First-principles data

* Cd$_{3}$S$_{2}$Se (No. 9): r2SCAN+rVV10 formation energy -0.78 eV/atom
* MoV$_{5}$ (No. 164), +2.4% equibiaxial strain in (0001), other strain components zero: PBEsol DOS near E$_{F}$ (about ±0.2 eV) 1.464 states/eV per atom, elastic strain energy 20.31 meV atom⁻¹, mean in-plane stress σ$_{∥}$ (positive = tensile) 9.563 GPa
* As$_{12}$Ho$_{5}$Ni$_{16}$Zr$_{3}$ (No. 189): r2SCAN distance between the nearest nickel and arsenic atoms 2.25 Å, distance between the nearest zirconium and arsenic atoms 2.65 Å, distance between the nearest holmium and arsenic atoms 2.92 Å
* AgIn$_{3}$Ti$_{12}$ (No. 123), neutral Ti-site vacancy (V$_{Ti}$) (site 1 of 5), relative to the pure elements, supercell of 32 atoms: PBEsol defect formation enthalpy ΔH$_{f}$ 1.63 eV
* Mg3IrO5 (C2/m): r2SCAN V/N 10.4 Å^3/atom
* C$_{28}$H$_{22}$Cl$_{2}$N$_{4}$O$_{8}$Re$_{2}$ (No. 2): r2SCAN+rVV10 formation energy relative to the convex hull 229 meV atom⁻¹, cohesive energy E$_{c}$ 5.26 eV/atom, density ρ 2.24 g/cm3, heat of formation with spin-orbit effects included -0.293 eV/atom
* CaLa$_{3}$Mn$_{4}$O$_{10}$ (No. 7): r2SCAN+U shifted to the HSE06 gap refractive index along the a axis at 589 nm 2.41, refractive index n along [010] at λ = 589 nm 2.65, index of refraction at 589 nm for light polarized perpendicular to the ab-plane 2.11
* Ti5NbFe4 (P4/mmm): r2SCAN real dielectric function ε$_{1}$(633 nm) 12, ε″(633 nm) 34
* Ba2Ag3Sn6 (P-62m): r2SCAN electronic density of states at the Fermi level N(E$_{F}$) 0.37 per eV per atom
* Cu3Zn(OH)6Cl2 (R-3m): r2SCAN+U Curie–Weiss θ -102 K; vs experimental value: Curie-Weiss temperature -300 K (herbertsmithite, approximate value)
* C$_{4}$MoTi$_{4}$ (No. 87), (100) surface plane, 13.5 Å thin film: MACE-MPA-0 (machine-learned potential) γ$_{surf}$ 2.59 J/m^2
* B$_{3}$Mo$_{2}$NiW (No. 63): r2SCAN electronic density of states at the Fermi level N(E$_{F}$) 0.33 per eV per atom
* As$_{2}$Cd$_{4}$PRb (No. 166): r2SCAN+rVV10 V/N 26.1 Å^3/atom
* R-3m Bi2Te2Se(0001) on P-3m1 HfS2(0001): r2SCAN+rVV10 with HSE06 band edges barrier height for holes going from the film to the substrate 1.31 eV, barrier height for electrons going from the substrate to the film -0.240 eV
* BaBr$_{8}$MnSn$_{2}$ (No. 2): r2SCAN+U+rVV10 intralayer electron effective mass 1.1 m0, electron DOS effective mass 1.5 m0, N$_{C}$ (300 K) 4.4e+19 per cm³, separation between the lowest conduction band and the next one of the same spin 0.13 eV, effective mass of a hole (m*$_{h}$) 2.9 m0, in-plane hole effective mass 3.7 m0
* TaGe (P213): HSE12 calculated E$_{gap}$ 0.00 eV
* NbNiZn (No. 194): r2SCAN CIELAB lightness L* 84, redness (a*) -1, color parameter b* 2, colour coordinate C* (CIELAB) 2
* a-Al$_{0.4286}$N$_{0.1429}$O$_{0.4286}$, F-for-O substitution (F$_{O}$): HSE06 (remark: this method failed its lab check in oxides; a learned potential made the glass) standard deviation of the (0/-1) charge transition level above the VBM across sites 0.32 eV
* Ba$_{3}$BiGe$_{2}$ (No. 26): r2SCAN average Bader charge of Ba 1.21 e, average Bader charge of Ge -1.05 e, average Bader charge of Bi -1.55 e
* TiAl$_{3}$ (001) on an AlInAs$_{2}$ (001) [zincblende (100)] substrate: r2SCAN+rVV10 (remark: this method failed a lab check: work of separation) work of interfacial separation 1.76 J/m^2
* Fd-3m Si(110) on R-3c PrAlO3(10-14): r2SCAN+rVV10 work of interfacial separation 1.90 J/m^2, shortest nearest-neighbor distance across the interface 1.76 Å, dipole-induced potential shift at the interface 1.61 eV
* AlGa$_{3}$N$_{4}$ (No. 31): r2SCAN density ρ 5.45 g/cm3, E$_{hull}$ (compound itself excluded from the hull) 2 meV atom⁻¹, cohesive energy E$_{c}$ 4.80 eV/atom
* CoFe$_{3}$V (No. 11): r2SCAN ρλ figure of merit along the worst transport axis 15.1 ×10⁻¹⁶ Ω m², spin polarization of the current -13 %
* C4H6BCrF5N2 (C2/c): r2SCAN+rVV10 V$_{zz}$ at the Cr nucleus 2.94 ×10²¹ V/m², EFG asymmetry parameter η at the Cr site 0.66, modulus of the chromium nuclear quadrupole coupling e²Qq/h 10.7 MHz, highest nuclear quadrupole resonance frequency of chromium 5.72 MHz, V$_{zz}$ at the B nucleus -0.29 ×10²¹ V/m², EFG asymmetry parameter η at the B site 0.90